Simulation summary

crystal, space group, case, method, energy of formation for net charge 0 with the electron chemical potential at the VBM [eV], energy of formation for net charge -1 with the electron chemical potential at the VBM [eV]
zinc-blende indium monoantimonide, "F4̄3m, #216", "Zn-for-In substitution (Zn(In)), at the chemical potential limit most favorable to the defect", r2SCAN+rVV10 with HSE06 band edges, 0.34, 0.36